Computed values

With r²SCAN+U+rVV10, we obtain for FeBrCl2 (Imma) a volume of the conventional unit cell (Z = 4) of 415.7 Å³ and a volume per atom of 25.98 Å³.
Calculations on Pb2Zr3HfAs2 (P3m1) with PBEsol yield a volume of the conventional unit cell (8 atoms) of 176.8 Å³.
With r²SCAN+rVV10, we obtain for Ga4NiFe (P4/mmm) a volume of the conventional unit cell (Z = 1) of 89.64 Å³.
Calculations on Be3Mn (P4/mmm) with r²SCAN yield a volume of the conventional unit cell (4 atoms) of 34.64 Å³ and a volume per atom of 8.660 Å³.
Calculations on LiPt2Sn (Fm-3m) with PBEsol yield a volume of the conventional unit cell (Z = 4) of 245.7 Å³ and a volume per atom of 15.36 Å³.
Calculations on AlIn2YN4 (P4/mmm) with r²SCAN yield a volume of the conventional unit cell (Z = 1) of 99.04 Å³.
With r²SCAN, we obtain for RuFeMn2 (F-43m) a volume of the conventional unit cell of 217.8 Å³, a number of atoms in the cell of 16 and a volume per atom of 13.61 Å³.
With EAM (force field), we obtain for Cu3NiCo4 (R-3m) a volume of the conventional unit cell (hexagonal axes) of 271.9 Å³ and a number of atoms in the cell of 24.